DFT results

With HSE06+SOC, we obtain for electrons in CN (space group Pnnm, no. 58) a thermoelectric power (TEP) at 900 K with doping of 1e+18 per cubic centimetre of -743 μV/K, a thermoelectric power (TEP) at 900 K with doping of 1e+19 per cubic centimetre of -545 μV/K, a thermoelectric power (TEP) at 900 K with doping of 1e+20 per cubic centimetre of -348 μV/K and a thermoelectric power (TEP) at 900 K with doping of 1e+21 per cubic centimetre of -158 μV/K.
With PBEsol+DMFT at 600 K with a fixed double counting, we obtain for V3W3Si2 (space group Pmm2) (double counting: fixed, bands: pbesol, kelvin: 600) a smaller of the magnetic-ion shares of the valence and conduction band edge states in DMFT, taken as 0 when no gap exists or a wide band sets it of 0.00 %.
With r2SCAN+rVV10, we obtain for CaY2Te2Se2 (space group P2/m) an rms displacement of Ca along the a axis at 298 K of 0.113 Å, a √⟨u_b²⟩ of Ca at 298 K of 0.104 Å, a root-mean-square displacement of calcium along the c axis at 298 K of 0.095 Å, an rms displacement of Y along the a axis at 298 K of 0.090 Å, a √⟨u_b²⟩ of Y at 298 K of 0.089 Å and a root-mean-square displacement of yttrium along the c axis at 298 K of 0.105 Å.
With r2SCAN shifted to the HSE06 gap, we obtain for MgTiSiO$_{5}$ (space group P1, no. 1) a long-wavelength index of refraction of 1.93, a high-frequency dielectric constant ε$_{∞}$ of 3.73, a RI at 589 nm of 1.98, a Δn(λ → ∞) of 0.154, a 589 nm birefringence of 0.177 and an Abbe's number of 27.
Calculations on Ta$_{4}$W$_{3}$Ir (space group Pmmm, no. 47) with r2SCAN yield an ε$_{1}$ at 633 nm of -5.1 and a dielectric loss factor ε″ at 633 nm wavelength of 29.
Calculations on anti-Ruddlesden-Popper Sr$_{4}$Sb$_{2}$O with PBEsol+D3(BJ) yield an electron band mass of 0.20 m_0.
With r2SCAN, we obtain for Hf$_{2}$MnPt (space group P4/mmm, no. 123) a 400–700 nm absorption cross section per volume of a sphere in water in the small-particle limit of 11 μm²/μm³ and a 700–1350 nm absorption cross section per volume of a sphere in water in the small-particle limit of 5.6 μm²/μm³.
Calculations on FeIr$_{4}$In$_{3}$ (space group P4/mmm, no. 123) (fixed FeIr$_{4}$Al$_{3}$ cell) with HSE06 yield a theoretical energy gap of 0.0 eV.